Simulation summary

In3AlSbN3 (Pmm2) / PBEsol / cell volume V (8 atoms) 142.3 Å³
CdPbF6 (R-3) / PBEsol / unit cell volume (hexagonal axes, Z = 3) 391.4 Å³
MnIrZn4 (C2/m) / r2SCAN / unit cell volume (12 atoms) 164.6 Å³
CuAu-ordered AlGaAs2 (P-4m2) / GFN1-xTB (tight binding) / unit cell volume (4 atoms) 91.23 Å³ / volume per atom 22.81 Å³